DFT results

Within r²SCAN0, L21 TiCo2Si is found to have a unit cell volume of 188.0 Å³, a number of formula units Z of 4 and a volume per atom of 11.75 Å³.

In3Ga2P3Sb2 [R3m] was studied in DFT-PBEsol, where its cell volume V (hexagonal axes, 30 atoms) equals 798.6 Å³.

Within DFT-PBEsol, zirconium(IV) oxide [Pbca] is found to have a volume of the conventional unit cell of 316.6 Å³, a number of atoms in the cell of 24 and a volume per atom of 13.19 Å³.

FeRhPd [P4/nmm] was studied in MACE-MPA-0 (machine-learned potential), where its conventional cell volume equals 84.78 Å³ and its number of atoms in the cell equals 6.

BeGeCTe [I2_12_12_1] was studied in PET-MAD-S 1.6 (machine-learned potential), where its cell volume equals 268.2 Å³ and its number of atoms in the cell equals 16.

gadolinium copper oxide [I4/mmm] was studied in r²SCAN+U, where its unit cell volume (14 atoms) equals 179.1 Å³.

InPd5 [P-6m2] was studied in DFT-PBEsol, where its unit-cell volume equals 93.38 Å³ and its number of atoms in the cell equals 6.

Within DFT-HSE06, TaNiP2 [P6_3/mmc] is found to have a cell volume V of 110.4 Å³ and a number of formula units Z of 2.

Within MACE-MPA-0 (machine-learned potential), CdZnCaTeO6 [R3] is found to have a conventional cell volume (hexagonal axes, Z = 3) of 387.4 Å³.

K3TlPt2Te4 [C2] was studied in r²SCAN+rVV10, where its unit cell volume equals 627.6 Å³, its number of formula units Z equals 2 and its volume per atom equals 31.38 Å³.

Within r²SCAN+rVV10, RuCoCaGe2 [I-4m2] is found to have a cell volume (Z = 2) of 168.9 Å³ and a volume per atom of 16.89 Å³.

RhAsO4 [I4_1md] was studied in r²SCAN+rVV10, where its conventional cell volume equals 237.8 Å³ and its number of atoms in the cell equals 24.

ordered W0.5Mo0.5O3 [Fm-3m] was studied in r²SCAN+U, where its unit cell volume (32 atoms) equals 436.5 Å³.

Al2Ga3In3Mg8Sr4N16 [Pm] was studied in DFT-r2SCAN, where its cell volume equals 483.1 Å³ and its number of formula units Z equals 1.

Within DFT-r2SCAN, NbBaO2N [Pmc2_1] is found to have a cell volume of 144.5 Å³ and a number of atoms in the cell of 10.

Within DFT-PBEsol, In5GaS8 [I-4] is found to have a cell volume V of 638.1 Å³, a number of formula units Z of 2 and a volume per atom of 22.79 Å³.

Within DFT-PBEsol, Na2YBiTe3Se [Pm] is found to have a unit cell volume (8 atoms) of 240.0 Å³.

CuTaS3 [Pnma] was studied in PET-OMat-S+D3(BJ) (machine-learned potential), where its volume of the unit cell equals 378.6 Å³ and its number of atoms in the cell equals 20.

Within DFT-r2SCAN, sodium iridate [C2/m] is found to have a conventional cell volume (24 atoms) of 270.2 Å³.

Zr3HfO8 [Pmm2] was studied in DFT-r2SCAN, where its volume of the conventional unit cell equals 252.5 Å³, its number of formula units Z equals 1 and its volume per atom equals 21.05 Å³.

Within PET-OMat (a learned potential that was trained on PBE), at its own relaxed structure and not DFT's, LB4 [I4_1cd] is found to have a unit cell volume of 996.3 Å³ and a number of formula units Z of 8.

alpha-TeO2 [P41212] was studied in DFT-r2SCAN, where its volume of the conventional unit cell equals 179.1 Å³ and its number of formula units Z equals 4.

AlB2AsPSb [Cm] was studied in DFT-PBEsol, where its volume of the unit cell equals 415.1 Å³ and its number of formula units Z equals 4.

Within DFT-HSE06, 4H-SiC [P63mc] is found to have a conventional cell volume (8 atoms) of 82.24 Å³.